| Formula | Space group | Method | Result |
|---|---|---|---|
| MgMn₃Mo₄O₁₆ | C2/m | r2SCAN+U | volume of the conventional unit cell (48 atoms) 665.3 Å³ |
| L12 PdCu3 | Pm-3m | B3LYP | unit cell volume (Z = 1) 53.88 Å³ |